DFT results

We ran rev-vdW-DF2 on YInSe3 (R3m) and found that its unit-cell volume (hexagonal axes) is 430.4 Å³ and its number of atoms in the cell is 15.
We ran DFT (PBEsol) on orthorhombic NaAs3O4I2 (Amm2, #38) and found that its unit-cell volume (Z = 2) is 347.6 Å³.